Computed values

formula & space group & lab value & method & result \\
\hline
La2LuScO6 & R3 & - & PBEsol, harmonic & ratio of the lowest phonon gap's upper edge to its lower (1 if there is no gap) by PBEsol 1.06; zero-point energy by PBEsol 53.8 meV per atom; vibrational entropy at 298 K by PBEsol 237 J/(mol K) \\
tetra-auricupride (AuCu) & - & AuCu (phase not stated): heat capacity = 11.9 cal/(mol K) (298.15 K), standard entropy = 19.1 cal/(mol K) (298.15 K); AuCu (ordered, face-centred tetragonal, P4/mmm): linear thermal expansion coefficient = 13.3 10⁻⁶/K (293 K) & DFT (PBEsol) & lowest optical phonon at the zone centre (negative if imaginary) 152.2 cm⁻¹; mean linear thermal expansion coefficient at 300 K 14.10 10⁻⁶/K; mean Grüneisen parameter at 300 K 2.539; heat capacity at constant pressure at 300 K 50.16 J/(mol K); entropy at 298.15 K 80.52 J/(mol K) \\